First-principles data

Ti₅MoRh₄ (P4/mmm, no. 123) | MACE-MPA-0 (machine-learned potential) | unit cell volume: 151.8 Å³ | number of atoms in the cell: 10
YPo (P6₃/mmc, no. 194) | rev-vdW-DF2 | unit cell volume: 126.9 Å³ | number of atoms in the cell: 4